Computed values

[r²SCAN] LaPdAgSi₂ [I-4m2]: energy above the convex hull = 18 meV atom⁻¹, cohesive energy = 4.76 eV/atom, total DOS at the Fermi energy = 0.36 per eV per atom, bare Sommerfeld coefficient = 4.30 mJ/(mol K²), D_calc = 7.17 g cm⁻³
[r²SCAN] ZrNiRhCu [Pmmm]: energy above the convex hull = 19 meV atom⁻¹, cohesive energy = 5.42 eV/atom, total DOS at the Fermi energy = 0.22 per eV per atom, bare Sommerfeld coefficient = 2.12 mJ/(mol K²), D_calc = 9.37 g cm⁻³
[r²SCAN] La₂Co₃IrAs₄ [P-4m2]: energy above the convex hull = 118 meV atom⁻¹, cohesive energy = 4.85 eV/atom, total DOS at the Fermi energy = 0.47 per eV per atom, bare Sommerfeld coefficient = 11.0 mJ/(mol K²), D_calc = 9.16 g cm⁻³, formation energy with SOC = -0.781 eV/atom
[r²SCAN] Y4RhCu2Zn [R-3m]: energy above the convex hull = 13 meV atom⁻¹, cohesive energy = 4.33 eV/atom, total DOS at the Fermi energy = 0.61 per eV per atom, bare Sommerfeld coefficient = 11.44 mJ/(mol K²), D_calc = 6.43 g cm⁻³
[r²SCAN] Pd₃Zn₂In [P4/mmm]: energy above the convex hull = 22 meV atom⁻¹, cohesive energy = 3.51 eV/atom, total DOS at the Fermi energy = 0.36 per eV per atom, bare Sommerfeld coefficient = 5.04 mJ/(mol K²), D_calc = 10.36 g cm⁻³
[r²SCAN] ScCrGe2 [Pbam]: energy above the convex hull = 0.0 meV atom⁻¹, cohesive energy = 4.33 eV/atom, total DOS at the Fermi energy = 0.37 per eV per atom, bare Sommerfeld coefficient = 3.52 mJ/(mol K²), D_calc = 6.02 g cm⁻³
[r²SCAN] Sr2AuSi2 [C2/m]: energy above the convex hull = 49 meV atom⁻¹, cohesive energy = 3.91 eV/atom, total DOS at the Fermi energy = 0.42 per eV per atom, bare Sommerfeld coefficient = 5.00 mJ/(mol K²), D_calc = 5.53 g cm⁻³, formation energy with SOC = -0.653 eV/atom
[r²SCAN] LaIrZn₃ [Cmcm]: energy above the convex hull = 52 meV atom⁻¹, cohesive energy = 3.55 eV/atom, total DOS at the Fermi energy = 0.47 per eV per atom, bare Sommerfeld coefficient = 5.50 mJ/(mol K²), D_calc = 9.21 g cm⁻³, formation energy with SOC = -0.446 eV/atom
[r²SCAN] Pt₄Zn₄Ga₃ [Immm]: energy above the convex hull = 116 meV atom⁻¹, cohesive energy = 3.84 eV/atom, total DOS at the Fermi energy = 0.37 per eV per atom, bare Sommerfeld coefficient = 9.7 mJ/(mol K²), D_calc = 12.15 g cm⁻³, formation energy with SOC = -0.447 eV/atom
[r²SCAN] SrPd5Sb3 [Cmcm]: energy above the convex hull = 17 meV atom⁻¹, cohesive energy = 3.97 eV/atom, total DOS at the Fermi energy = 0.40 per eV per atom, bare Sommerfeld coefficient = 8.46 mJ/(mol K²), D_calc = 8.55 g cm⁻³, formation energy with SOC = -0.638 eV/atom
[r²SCAN] BaMg11Zn [C2/m]: energy above the convex hull = 19 meV atom⁻¹, cohesive energy = 1.78 eV/atom, total DOS at the Fermi energy = 0.37 per eV per atom, bare Sommerfeld coefficient = 11.3 mJ/(mol K²), D_calc = 2.46 g cm⁻³
[r²SCAN] YRh₅As₂ [Immm]: energy above the convex hull = 35 meV atom⁻¹, cohesive energy = 5.31 eV/atom, total DOS at the Fermi energy = 0.63 per eV per atom, bare Sommerfeld coefficient = 11.92 mJ/(mol K²), D_calc = 9.67 g cm⁻³
[r²SCAN] Sc₃ZrNi [C2/m]: energy above the convex hull = 79 meV atom⁻¹, cohesive energy = 4.62 eV/atom, total DOS at the Fermi energy = 1.08 per eV per atom, bare Sommerfeld coefficient = 12.70 mJ/(mol K²), D_calc = 4.57 g cm⁻³
[r2SCAN+U+rVV10] KAgMnBr5 [C2/c]: energy above the convex hull = 70 meV atom⁻¹, total DOS at the Fermi energy = 0.11 per eV per atom, bare Sommerfeld coefficient = 2.08 mJ/(mol K²), D_calc = 4.02 g cm⁻³
[r2SCAN+rVV10] Ag₂MgAsSe₄ [I-4]: energy above the convex hull = 130 meV atom⁻¹, cohesive energy = 3.09 eV/atom, total DOS at the Fermi energy = 0.55 per eV per atom, bare Sommerfeld coefficient = 10.32 mJ/(mol K²), D_calc = 5.00 g cm⁻³
[r²SCAN] YMnNiP₂ [I-4m2]: energy above the convex hull = 154 meV atom⁻¹, cohesive energy = 4.73 eV/atom, total DOS at the Fermi energy = 0.31 per eV per atom, bare Sommerfeld coefficient = 3.70 mJ/(mol K²), D_calc = 5.92 g cm⁻³